compound, symmetry, functional, average bond length from Zr to its 6 closest atoms [Å], average bond length from Ti to its 6 closest atoms [Å]
ordered Hf0.5Zr0.25Ti0.25S2, "Pm, No. 6", HSE06+D3, 2.540, 2.447